{"formula": "Rb2PdSSe", "sg": "Imm2", "xc": "HSE06 hybrid DFT", "unit cell volume (10 atoms) [Å³]": 282.3, "volume per atom [Å³]": 28.23}
{"formula": "HfZr4N5", "sg": "I4/m", "xc": "DFT (PBE)", "volume of the conventional unit cell [Å³]": 240.9, "number of formula units Z": 2}
{"formula": "HfZr2Cu", "sg": "P4/mmm", "xc": "HSE06 hybrid DFT", "unit cell volume (Z = 1) [Å³]": 81.00}
{"formula": "B1 PbTe", "xc": "r2SCAN meta-GGA", "cell volume V (8 atoms) [Å³]": 279.2, "volume per atom [Å³]": 34.90}
{"formula": "cubic Na4Cd4AsP3", "sg": "P-43m, cubic", "xc": "HSE06 hybrid DFT", "unit cell volume [Å³]": 265.1, "number of formula units Z": 1}
{"formula": "trigonal Mg2CdAs2", "sg": "P3m1, trigonal", "xc": "r2SCAN+rVV10", "cell volume V (5 atoms) [Å³]": 107.4}
{"formula": "rhombohedral MgIn", "sg": "R-3m, rhombohedral", "xc": "MACE-MPA-0 (machine-learned potential)", "cell volume V (hexagonal axes, 6 atoms) [Å³]": 143.9}
{"formula": "Sn5Te6", "sg": "R-3m", "xc": "vdW-DF-cx", "unit-cell volume (hexagonal axes) [Å³]": 1032, "number of atoms in the cell": 33}
{"formula": "orthorhombic Ga3PAs2", "sg": "Imm2, orthorhombic", "xc": "r2SCAN meta-GGA", "unit-cell volume [Å³]": 262.3, "number of atoms in the cell": 12, "volume per atom [Å³]": 21.86}
{"formula": "cubic AlSb", "xc": "DFT (PBE)", "conventional cell volume [Å³]": 242.1, "number of formula units Z": 4}
{"formula": "NaCl-type NaBr", "xc": "rev-vdW-DF2", "unit cell volume (8 atoms) [Å³]": 210.4}
{"formula": "trigonal GeBr2", "sg": "P-3m1, trigonal", "xc": "rVV10", "cell volume [Å³]": 89.51, "number of atoms in the cell": 3}
{"formula": "Heusler LaAu2In", "xc": "DFT (PBE)", "unit-cell volume [Å³]": 381.0, "number of atoms in the cell": 16}
{"formula": "B2 TiRu", "xc": "PET-MAD-S 1.6 (machine-learned potential)", "cell volume V (2 atoms) [Å³]": 29.03, "volume per atom [Å³]": 14.52}
{"formula": "rhombohedral SmAgSe2", "sg": "R-3m, rhombohedral", "xc": "r2SCAN+rVV10", "cell volume (hexagonal axes, 12 atoms) [Å³]": 294.4, "volume per atom [Å³]": 24.53}
{"formula": "WZ GaAs", "xc": "DFT (PBEsol)", "unit cell volume (4 atoms) [Å³]": 92.06, "volume per atom [Å³]": 23.02}
{"formula": "tetragonal MgZrF6", "sg": "P4/mmm, tetragonal", "xc": "r2SCAN+SOC", "volume of the unit cell (8 atoms) [Å³]": 133.4, "volume per atom [Å³]": 16.67}
{"formula": "Zn4Zr3TiN8", "sg": "P3m1", "xc": "r2SCAN meta-GGA", "conventional cell volume (16 atoms) [Å³]": 190.4, "volume per atom [Å³]": 11.90}
{"formula": "cubic La3Pb", "sg": "Pm-3m, cubic", "xc": "PET-MAD-S 1.6 (machine-learned potential)", "volume of the conventional unit cell [Å³]": 133.9, "number of formula units Z": 1}
{"formula": "rhombohedral Ag2Te2Se", "sg": "R-3m, rhombohedral", "xc": "r2SCAN+rVV10", "volume of the conventional unit cell (hexagonal axes, Z = 3) [Å³]": 387.3, "volume per atom [Å³]": 25.82}
{"formula": "hcp Pd", "sg": "P6_3/mmc, hexagonal", "xc": "EAM (force field)", "unit-cell volume [Å³]": 29.39, "number of atoms in the cell": 2}
{"formula": "TiMoRuCo3", "sg": "R3m", "xc": "DFT (PBEsol)", "unit cell volume (hexagonal axes) [Å³]": 223.3, "number of formula units Z": 3}
{"formula": "Ir5Si4", "sg": "P4/m", "xc": "r2SCAN meta-GGA", "volume of the unit cell [Å³]": 123.6, "number of formula units Z": 1}
{"formula": "K2NbCl2Br4", "sg": "C2/m", "xc": "r2SCAN meta-GGA", "unit-cell volume [Å³]": 544.8, "number of atoms in the cell": 18, "volume per atom [Å³]": 30.27}